Simulation summary

AlInF4 in #140 was studied in r2SCAN, where its total magnetic moment per formula unit equals 0.00 μB. CdHgMg14O16 in #123 was studied in HSE06, where its magnetic moment equals 0.00 μB per formula unit. zinc rhodate spinel was studied in HSE06, where its magnetic moment per formula unit equals 0.00 μB. FeIn in Pm-3m was studied in SCAN (remark: another spin order may be lower), where its total magnetic moment per formula unit equals 2.49 μ_B.